{"formula": "MgFeRh2", "sg": "P4/mmm", "xc": "r2SCAN", "Mg magnetic moment [μB]": -0.05, "Fe magnetic moment [μB]": 3.44, "Rh magnetic moment [μB]": 0.63}
{"formula": "C2 Ca1 La1 Ni8", "sg": "P6/mmm, No. 191", "xc": "r2SCAN", "formation energy from the elements [eV/atom]": -0.19}